DFT results

Formula & Space group & Theory & Result \\
\hline
Ni$_2$PtCo$_3$Fe$_4$ & P4mm & r2SCAN & unit cell volume 117.7 Å³; number of formula units Z 1 \\
Co$_3$ScB$_2$ & P6/mmm & r2SCAN & unit cell volume 60.48 Å³; number of atoms in the cell 6 \\